trigonal barium lanthanum oxide (BaLa₂O₃) [P3̄m1, No. 164] by AM05 -> unit cell volume (Z = 1) 107.5 Å³